DFT results

Sc2Ni3 (I4/mmm, no. 139), start: r²SCAN / G₀W₀@r²SCAN / lifetime of electrons at 2 eV by G0W0: 6.6 fs / inelastic mean free path of electrons at 2 eV by G0W0: 1.5 nm / lifetime of holes at 2 eV by G0W0: 2.6 fs / inelastic mean free path of holes at 2 eV by G0W0: 0.3 nm / inelastic mean free path of electrons at 5 eV by G0W0: 0.5 nm